Calculated properties

DFT (r2SCAN) predicts that NdAl2Ge2 [P-3m1] has a density of 5.27 g/cm³, an energy above competing phases of -63 meV/atom and a states at Fermi level of 0.33 per eV per atom.
DFT (r2SCAN) gives NaNCO [No. 160] (+2% biaxial strain in (0001), no Poisson relaxation) a mean electron effective mass of 0.64 m_e.
DFT (PBEsol) predicts that Er₅Sc₁₁O₂₄ [No. 2] has a formation energy of -3.6 eV/atom.
DFT (r2SCAN) gives RbWO₃ [No. 221] a formation energy of -2.2 eV/atom.
SevenNet-l3i5 (machine-learned potential) gives Ti₂AlC MAX phase ((0001) biaxial strain, ε = +1.5%) an energy relative to the unstrained cell of 5.473 meV/atom and a mean in-plane stress, positive in tension of 4.070 GPa.
DFT (PBE) predicts that BaU₂S₄ [No. 122] has a largest atomic moment of 2.44 μB, a magnetisation of 0.43 T, a size of the spin polarisation at Fermi level of 100 % and a lead of parallel spins over the best other order of 77 meV per magnetic atom.
DFT (r2SCAN) gives SmZnGa [P63/mmc] a formation energy of -0.6 eV/atom.
r²SCAN+U+rVV10 predicts that AgMnSbBr₆ [No. 34] has a density of 4.91 g/cm³ and an energy above competing phases of 40 meV/atom.